Simulation summary

Formula & Symmetry & System & Method & Remark & Result \\
\hline
Na3Ca2RuO6 & C2/m & - & r2SCAN & - & mean atomic spin moment of ruthenium including its induced spin density 3 μ_B \\
Hg$_{2}$MgS$_{3}$ & Imm2 & Hg monovacancy & r2SCAN+rVV10 with HSE06 band edges & further charges may be stable & transition level ε(4+/2+) measured from the VBM 0.20 eV; transition level ε(4+/2+) measured down from the CBM 1.34 eV; transition level ε(2+/0) measured from the VBM 0.53 eV; transition level ε(2+/0) measured down from the CBM 1.01 eV; transition level ε(0/2−) measured from the VBM 0.76 eV; transition level ε(0/2−) measured down from the CBM 0.77 eV \\